First-principles data

According to DFT-PBEsol, Cd3ZnSe2Te2 (space group R3m) has an a-axis lattice constant of 4.372 angstrom, a lattice parameter c of 42.91 angstrom, a ρ of 5.720 g/cm3 and a mean NN distance of 2.637 angstrom.
According to DFT-r2SCAN, CaAg4P2 (space group Cmmm) has an a-axis lattice constant of 4.137 angstrom, a unit-cell edge length b of 15.08 angstrom, a lattice parameter c of 4.122 angstrom, a ρ of 6.887 g/cm3, a mean NN distance of 2.581 angstrom and a shortest center-to-vertex distance in the Ag coordination polyhedron of 2.615 angstrom.
At the DFT-r2SCAN level, InGaAl2P4 (space group P2221) shows an a-axis lattice constant of 5.592 angstrom, a unit-cell edge length b of 11.12 angstrom and a lattice parameter c of 5.576 angstrom.
At the DFT-r2SCAN level, a substitutional Ru impurity at the Ca site (RuCa) in fluorite CaF2 (1 in 8) shows an a-axis lattice constant of 5.437 angstrom and a volumetric strain based on volume per atom of -0.124 %.
According to DFT-r2SCAN, a substitutional Ti impurity at the Mn site (TiMn) in full-Heusler MnCo2Ge (1 in 8) has an a-axis lattice constant of 5.702 angstrom, an average distance from the dopant site to its 8 nearest neighbors of 2.466 angstrom and a volumetric strain based on volume per atom of 0.868 %.
According to DFT-PBEsol, MgZnSe2 (space group P-6m2) has an a-axis lattice constant of 4.354 angstrom, a lattice parameter c of 5.650 angstrom, a ρ of 4.433 g/cm3 and a mean NN distance of 2.514 angstrom.
At the DFT-r2SCAN level, a substitutional Cd impurity at the Bi site (CdBi) (5-fold site) in HP-Bi2O3 (6.25% Cd) shows an a-axis lattice constant of 7.803 angstrom, a lattice parameter c of 6.064 angstrom and a volumetric strain based on volume per atom of -0.388 %.